DFT results

Compound & Space group & System & Method & Remark & Result \\
\hline
Mg2ZnTe3 & No. 9 & Te antisite on the Zn site (Te(Zn)) & r2SCAN+rVV10 with HSE06 band edges & - & zero-phonon transition energy for hole capture by the q = -1 defect 1.73 eV; relaxation energy for hole capture in charge state -1 0.90 eV; avg. phonon energy (h⁺ capture at q = -1) 11 meV; Huang–Rhys factor (lower bound) for hole capture in the -1 charge state 81.1; classical barrier height Eb for nonradiative h⁺ capture at q = -1 0.20 eV; peak emission energy Eem for hole capture at charge -1 (if radiative) 0.84 eV \\
wurtzite-stannite Cu2HgGeS4 & - & Cr substitutional on Cu (Cr(Cu)) & r2SCAN with HSE06 band edges & - & zero-phonon transition energy for hole capture by the q = 0 defect 0.94 eV; relaxation energy for hole capture in charge state 0 0.14 eV; peak emission energy Eem for hole capture at charge 0 (if radiative) 0.80 eV; emission FWHM at room temperature for hole capture in charge state 0 0.20 eV \\
Ca4Si2O7F2 & No. 14 & F vacancy defect (Vac(F)), Wyckoff 4e, x = 0.43, y = 0.51, z = 0.6 & r2SCAN with HSE06 band edges & further charges may be stable & zero-phonon transition energy for hole capture by the q = 0 defect 4.63 eV; relaxation energy for hole capture in charge state 0 1.43 eV; avg. phonon energy (h⁺ capture at q = 0) 47 meV; Huang–Rhys factor (lower bound) for hole capture in the 0 charge state 30.7; classical barrier height Eb for nonradiative h⁺ capture at q = 0 1.78 eV; peak emission energy Eem for hole capture at charge 0 (if radiative) 3.20 eV \\
BaSr2GaO4F & No. 140 & vanadium substitutional on Ga & r2SCAN with HSE06 band edges & further charges may be stable & E_ZPL (electron capture, initial charge +2) 2.97 eV; dFC (electron capture, initial charge state +2) 1.18 eV; average phonon energy for electron capture in charge state +2 84 meV; HR factor S, lower limit (e⁻ capture, charge state +2) 14.1; classical barrier for electron capture by multiphonon emission at a center of charge +2 0.67 eV; PL peak position for radiative electron capture by the +2 charge state 1.79 eV \\
ZnC2O4 & P21/c & F on O's site, site 4e at 0.2 0.2 0.82 & r2SCAN with HSE06 band edges & further charges may be stable & zero-phonon transition energy for hole capture by the q = 0 defect 3.24 eV; relaxation energy for hole capture in charge state 0 1.31 eV; avg. phonon energy (h⁺ capture at q = 0) 144 meV; classical barrier height Eb for nonradiative h⁺ capture at q = 0 0.70 eV; peak emission energy Eem for hole capture at charge 0 (if radiative) 1.92 eV \\
scheelite-type zirconium germanate & - & Sb substitutional on Ge (Sb(Ge)) & r2SCAN with HSE06 band edges & further charges may be stable & zero-phonon transition energy for hole capture by the q = -1 defect 4.10 eV; relaxation energy for hole capture in charge state -1 1.04 eV; avg. phonon energy (h⁺ capture at q = -1) 77 meV; Huang–Rhys factor (lower bound) for hole capture in the -1 charge state 13.4; classical barrier height Eb for nonradiative h⁺ capture at q = -1 2.26 eV; peak emission energy Eem for hole capture at charge -1 (if radiative) 3.06 eV \\
kyanite-type Al2GeO5 & - & Sb substitutional on Ge (Sb(Ge)), 2i position, fractional coordinates 0.21, 0.7, 0.07 & r2SCAN with HSE06 band edges & - & zero-phonon transition energy for hole capture by the q = 0 defect 3.92 eV; relaxation energy for hole capture in charge state 0 1.27 eV; avg. phonon energy (h⁺ capture at q = 0) 84 meV; Huang–Rhys factor (lower bound) for hole capture in the 0 charge state 15.1; classical barrier height Eb for nonradiative h⁺ capture at q = 0 1.39 eV; peak emission energy Eem for hole capture at charge 0 (if radiative) 2.65 eV \\
MgSn2O3 & No. 62 & Sn self-interstitial (Sn(i)) & r2SCAN with HSE06 band edges & further charges may be stable & zero-phonon transition energy for hole capture by the q = +1 defect 0.89 eV; relaxation energy for hole capture in charge state +1 0.64 eV \\